Simulation summary

When Cr at the Ga position in rhombohedral GaAlO<sub>3</sub> (space group R32) is calculated with HSE06 (remark: further charges may be stable), the PL band width W(300 K) for electron capture by the +1 state is 0.80 eV.
When Cu2BeSnTe4 (space group I-4) is calculated with AMSET without the carriers' screening of phonons (r2SCAN's bands fitted to HSE06's, with spin-orbit coupling), the POP share of the total hole scattering rate at 600 K (pure crystal) is 87 %, the ratio of the maximum p-type power factor along the best axis to the worst-axis power factor at the same carrier concentration (AMSET, 600 K) is 1.0, the maximum p-type power factor along the best axis at 600 K from AMSET is 38.5 μW/(cm K²), the p-type conductivity at p = 10¹⁹ cm⁻³ and 600 K (AMSET) is 163 S/cm and the hole mobility at p = 10¹⁹ cm⁻³ and 600 K (AMSET) is 102 cm² V⁻¹ s⁻¹.
When Mg2NiNb2O8 (space group C2/c) (at 300 K) is calculated with r2SCAN+U, the median mean free path of heat carriers is 34 nm, the median velocity of the phonons responsible for heat conduction is 3.3 km/s and the median phonon lifetime (heat-carrying modes) is 9.1 ps.
When monoclinic InSb (space group C2/m) is calculated with r2SCAN+rVV10, the theoretical band gap E<sub>g</sub> is 0.0 eV. In experiments on InSb (sphalerite, F-43m), the band gap is 0.18 eV (at Γ).